DFT results

[r2SCAN] EuCdB5O10 (P21/c): magnetisation μ_0M = 0.43 T
[r²SCAN+rVV10] La6RhBi2 (P-62m): magnetisation μ_0M = 0.066 T, spin polarization at E_F = -23 %
[r2SCAN] Ba7Rh(BO3)6 (R-3): magnetisation μ_0M = 0.025 T
[r2SCAN] Ta2CoRu5B2 (P4/mbm): magnetisation μ_0M = 0.33 T, spin polarization at E_F = 10 %